| Crystal | Symmetry | Functional | Result |
|---|---|---|---|
| CdSrI₄ | Cmcm | r2SCAN | cell volume (24 atoms) 1098 Å³; volume per atom 45.75 Å³ |
| Ag₅CsTe₃ | P4₂/mnm | HSE06 | unit-cell volume (Z = 4) 1029 Å³ |
| TiMn₂O₆ | Pm | r²SCAN+rVV10 | unit cell volume (Z = 2) 178.9 Å³ |
| TiCoRhSn | F-43m | r2SCAN | volume of the unit cell (Z = 4) 240.2 Å³ |